DFT results

ordered Ga0.5Al0.5Sb0.75As0.25 (R3m, no. 160)
functional: PET-OMAD-S (machine-learned potential)
volume of the unit cell (hexagonal axes): 656.9 Å³
number of atoms in the cell: 24

Mg2NiCo2Se5 (P-4m2, no. 115)
functional: r2SCAN meta-GGA
unit cell volume (20 atoms): 458.4 Å³

Sc7MoB24O48 (P1, no. 1)
functional: r2SCAN meta-GGA
unit cell volume (80 atoms): 906.4 Å³

CuTa2O6 (P42/mnm)
functional: r2SCAN meta-GGA
unit cell volume (Z = 2): 205.9 Å³